First-principles data

## NiAu6 (space group C2/m)
r2SCAN results
net magnetic moment: 0.0 μB per atom

## Ga2BiP(211) surface (space group I-42d)
r²SCAN+rVV10 results
surface energy: 0.8 J/m²